| Crystal | Symmetry | Theory | Worst-axis resistivity scaling figure of merit ρ_0 × λ [×10⁻¹⁶ Ω m²] |
|---|---|---|---|
| HfYAs2 | R-3m | DFT-r2SCAN | 16.4 |
| Y4Ga2C | I4/mmm | DFT-r2SCAN | 527 |
| Ni3Ti3GeSi2 | P-62m | DFT-r2SCAN | 32.2 |
| Cu3As | Pmmn | DFT-r2SCAN | 30.5 |
| ordered In1.75Ga0.25Bi | C2/m | r2SCAN+rVV10 | 29.5 |
| Hf2TiC2 | C2/m | DFT-r2SCAN | 36.4 |
| Cu2TiP | I41/amd | DFT-r2SCAN | 24.0 |
| AlGaAgZr | Pmmm | DFT-r2SCAN | 20.5 |
| Mg2Au | P-62m | DFT-r2SCAN | 14.4 |
| AlMgCa6 | I4/mmm | DFT-r2SCAN | 22.1 |
| In4Ag2Sc | P4/mmm | DFT-r2SCAN | 18.3 |
| VPdS2 | R3m | DFT-r2SCAN | 22.6 |